DFT results

Formula & Symmetry & Method & Result \\
\hline
Rb2HgF6 & Fm-3m, no. 225 & vdW-DF-cx & unit cell volume 662.0 Å³; number of formula units Z 4 \\
La3CuO2S3 & Pnma, no. 62 & DFT (PBEsol) & unit cell volume (36 atoms) 669.2 Å³ \\
bcc Ba & - & vdW-DF2 & unit cell volume (2 atoms) 128.5 Å³ \\
PbHgSe2 & C2/m, no. 12 & MACE-MPA-0 (machine-learned potential) & unit cell volume (Z = 4) 433.2 Å³ \\
La2Ti2SiO9 & C2/m & DFT (r2SCAN) & unit cell volume (56 atoms) 698.9 Å³; volume per atom 12.48 Å³ \\
antiperovskite Ba3SnO & - & SCAN+rVV10 & unit cell volume (5 atoms) 160.4 Å³ \\
1T-HfTe2 & P-3m1, no. 164 & r2SCAN+rVV10 & unit cell volume 92.73 Å³; number of atoms in the cell 3; volume per atom 30.91 Å³ \\
BaAgAu2Ga & I-4m2, no. 119 & r2SCAN+D3(BJ)-ATM+SOC & unit cell volume (10 atoms) 233.9 Å³; volume per atom 23.39 Å³ \\